DFT results

compound, symmetry, case, functional, remark, result, experiment
Mn₂Hf₂CSi₂, #139, -, DFT (PBEsol), -, ρ_calc 9.530 g/cm³; average nearest-neighbor distance ⟨dNN⟩ 2.163 Å; a-axis lattice constant 3.748 Å; cell parameter along the c axis 13.28 Å; average distance from the Hf site to its first coordination shell 2.290 Å, -
"tetragonal SnO₂ (110) covered by fcc Pd (111), coincidence cell 3", -, -, r2SCAN+rVV10, -, shortest film–substrate distance 1.98 Å; interfacial dipole -1.13 eV, -
Sr₂TeSe, #166, -, r2SCAN+rVV10, -, principal EFG component Vzz at the Se site -2.09 ×10²¹ V/m²; EFG asymmetry (Se) 0.00, -
C₈H₁₀BLiO₁₀, #2, -, r2SCAN+rVV10, -, principal EFG component Vzz at the Li site 0.076 ×10²¹ V/m²; EFG asymmetry (Li) 0.10; absolute value of eQV_zz/h at the lithium nucleus 0.073 MHz; highest-frequency Li NQR line 0.037 MHz; principal EFG component Vzz at the B site -0.50 ×10²¹ V/m²; EFG asymmetry (B) 0.39, -
Ag₆CrF₁₂, #148, -, HSE06 hybrid DFT, -, theoretical Eg^dir 0.20 eV, -
TaNiPt₂ (112) surface, #139, no spin, r2SCAN meta-GGA, -, workfunction 5.1 eV, -
Ag₂BeGeO₄, #82, at 300 K, r2SCAN meta-GGA, -, size of cubic forces relative to harmonic forces in per cent for classical thermal motion 18; four-phonon scattering as a percentage of all scattering of heat-carrying phonons 32; percentage of κ_lat carried by phonon coherences 16, -
Zr(H2PO4)(PO4)·2H2O, P21, -, r2SCAN+rVV10, -, modulus of rigidity 15.4 GPa; Young modulus 39.5 GPa; Poisson ratio 0.28; ρ_calc 2.48 g/cm³; bulk modulus 24.3 GPa; A^U 7.3, density = 2.43 g/cm³ (γ)
Ba₂Zn, #140, -, PET-MAD-S 1.6 (machine-learned potential), without LO-TO splitting, highest Γ-point phonon frequency 91 cm^-1, -
CaSiAs₂, #122, -, r2SCAN meta-GGA, signs depend on the cell's orientation, second harmonic generation (SHG) coefficient d14 32.6 pm/V, -
WRu₂Cu, #123, on the lattice of WPt2Cu, DFT-LDA, -, electronic DOS in a window of about ±0.2 eV centered on the Fermi energy 1.227 states/eV per atom, -
Zn₂Ga₃Al₆, #166, -, r2SCAN meta-GGA, -, average interband ε₂ between 800 and 2500 nm 84, -
8H hexagonal perovskite Ba₂CrTaO₆, -, at 300 K, r2SCAN+U, -, lattice contribution to the thermal conductivity parallel to a 5.9 W/(m K); lattice contribution to the b-axis thermal conductivity 5.9 W/(m K); lattice thermal conductivity along [001] 5.5 W/(m K), -
Ag₂SnSSe₂, #36, +1.12% shear strain between [010] and [100], HSE06 hybrid DFT, -, "theoretical direct gap Eg,dir 0.958 eV; ΔE vs. the undeformed cell 0.132 meV/atom; shearing stress (τ) 0.140 GPa", -
La2Pd6Au, P-3m1, -, r2SCAN meta-GGA, -, shortest Pd–Au bond length 2.68 Å; shortest La–Pd bond length 2.99 Å, -
Cd₃ZnS₃Te, #6, -, SevenNet-0 (machine-learned potential), without LO-TO splitting, highest Γ-point phonon frequency 251 cm^-1, -